Simulation summary

RuTe$_{2}$(100) [Pa$\bar{3}$] on top of BaAgP(10$\bar{1}$0) [P6$_{3}$/mmc] by r2SCAN+rVV10 => work of separation 0.834 J/m², shortest distance across 2.82 Å, interface dipole 1.01 eV
Sc$_{3}$Pt$_{2}$Sn$_{3}$ in P$\bar{6}$2m by r2SCAN => shear modulus 47.9 GPa, Young's modulus 124 GPa, Poisson ratio 0.30, density 8.97 g/cm³, hydrostatic bulk modulus 101 GPa, universal anisotropy index 0.44
V$_{6}$NiSb in Pm$\bar{3}$ by r2SCAN => mean Bader basin volume (V) 12.0 Å³, mean Bader basin volume (Ni) 16.1 Å³, mean Bader basin volume (Sb) 22.2 Å³
Sr8RhAu2 in C2/m by BEEF-vdW => volume 42.8 Å³ per atom
CsPdCr$_{2}$O$_{8}$ in P$\bar{3}$ by r2SCAN => energy above hull 18 meV/atom, cohesive energy 4.48 eV/atom, density 3.99 g/cm³
BiMgVO5 in P21/c, Li on Mg's site, in the growth that favours it most by r2SCAN with HSE06 band edges => formation energy with Fermi level at valence band top (charge +1) 1.92 eV, formation energy with Fermi level at valence band top (charge 0) 1.97 eV, formation energy with Fermi level at valence band top (charge -1) 2.87 eV
Y5Zr2N6F2 in R-3m by r2SCAN+rVV10 => energy of formation -2.42 eV per atom
CaGaO(BO$_{3}$) in Ccc2 by r2SCAN => lattice thermal conductivity in r2SCAN at 300 K in the best direction 4.07 W/(m K)